Computed values

Ti4AlGeN2 [P-6m2]
functional: r2SCAN
mean atomic volume: 12.9 A^3/atom

Th3N2S2F2 [I4mm]
functional: HSE06
calculated bandgap energy: 0.78 eV